Computed values

wurtzite GaN (P63mc), In on Ga's site next to S on N's site; HSE06; association energy ((In_Ga-S_N)^{+} from In_Ga^{0} + S_N^{+}, > 0 is attractive) -0.21 eV
Hf1 O2 (Pca21, orthorhombic), O–O defect pair (O_i–O_i); HSE06; association energy ((O_i-O_i)^{0} from O_i^{0} + O_i^{0}, > 0 is attractive) 0.17 eV; association energy ((O_i-O_i)^{2-} from O_i^{2-} + O_i^{0}, > 0 is attractive) 0.33 eV